Simulation summary

compound; space group; theory; result
Sc2CuSe; Cmcm; DFT (r2SCAN); "44 component of the elastic stiffness tensor in Voigt notation 52.4 GPa; 55 component of the elastic stiffness tensor in Voigt notation 79.8 GPa; 66 component of the elastic stiffness tensor in Voigt notation 37.3 GPa"
MgV6O15; P1, no. 1; r2SCAN+U; "46 component of the elastic stiffness tensor in Voigt notation -2.3 GPa; 56 component of the elastic stiffness tensor in Voigt notation -10.0 GPa"
ScPd6In5; Cmmm, no. 65; DFT (r2SCAN); "11 component of the elastic stiffness tensor in Voigt notation 199 GPa; 12 component of the elastic stiffness tensor in Voigt notation 77.1 GPa; 13 component of the elastic stiffness tensor in Voigt notation 119 GPa; 22 component of the elastic stiffness tensor in Voigt notation 202 GPa; 23 component of the elastic stiffness tensor in Voigt notation 124 GPa; 33 component of the elastic stiffness tensor in Voigt notation 155 GPa"
vulcanite cupric telluride; Pmmn, no. 59; r2SCAN+rVV10; "11 component of the elastic stiffness tensor in Voigt notation 44.3 GPa; 12 component of the elastic stiffness tensor in Voigt notation 31.6 GPa; 13 component of the elastic stiffness tensor in Voigt notation 14.2 GPa; 22 component of the elastic stiffness tensor in Voigt notation 92.6 GPa; 23 component of the elastic stiffness tensor in Voigt notation 19.5 GPa; 33 component of the elastic stiffness tensor in Voigt notation 31.5 GPa"